Formula; Symmetry; Method; Remark; Alloy formation enthalpy from the I4/mmm parent compounds CaMg2Zn4 and CaIn2Zn4 [meV atom⁻¹]
Ca2MgIn3Zn8; P-4m2; DFT (r2SCAN); doubtful: the cell and its end members may not have kept one structure; -23.22